* NiSBr (Pmmn, No. 59): optB88-vdW cell volume V (Z = 2) 121.8 Å³, volume per atom 20.31 Å³
* V2TaNbSi4 (Pmmm, No. 47): GGA-PBEsol cell volume V 112.7 Å³, number of formula units Z 1, volume per atom 14.09 Å³
* Ca2Cu (Pnma): optB86b-vdW cell volume V (12 atoms) 351.8 Å³, volume per atom 29.32 Å³
* simple cubic Sn: PET-OMat-S (machine-learned potential) cell volume V (1 atom) 29.43 Å³
* KGaSn (P63/mmc): r2SCAN+D3(BJ) cell volume V 191.9 Å³, number of atoms in the cell 6, volume per atom 31.98 Å³
* Al8PtNi3 (Pm-3m, No. 221): HSE06 hybrid DFT cell volume V 186.1 Å³, number of atoms in the cell 12
* Pd2LaCaAs2 (C2/m, No. 12): PET-OMat-S (machine-learned potential) cell volume V 267.4 Å³, number of atoms in the cell 12, volume per atom 22.29 Å³
* Ti2SbP (P63/mmc): r2SCAN meta-GGA cell volume V 144.3 Å³, number of atoms in the cell 8, volume per atom 18.04 Å³
* TiTaN2 (P4/mmm): PET-OMat-S (machine-learned potential) cell volume V (Z = 1) 41.03 Å³
* InSb3Te6 (R3m, No. 160): HSE06+D3 cell volume V (hexagonal axes) 895.8 Å³, number of atoms in the cell 30
* Al5As4P (I-4): r2SCAN meta-GGA cell volume V 447.2 Å³, number of atoms in the cell 20
* LuNa3I6 (C2, No. 5): r2SCAN+rVV10 cell volume V 737.4 Å³, number of formula units Z 2
* WNbTa2 (Fm-3m, No. 225): r2SCAN meta-GGA cell volume V (Z = 4) 277.6 Å³, volume per atom 17.35 Å³
* GaSbO4 (I41md): r2SCANh cell volume V 255.1 Å³, number of formula units Z 4, volume per atom 10.63 Å³
* LaPO4 (I41/a, No. 88): r2SCAN meta-GGA cell volume V (24 atoms) 297.1 Å³
* InGaBN3 (Amm2, No. 38): rVV10 cell volume V 314.9 Å³, number of atoms in the cell 24, volume per atom 13.12 Å³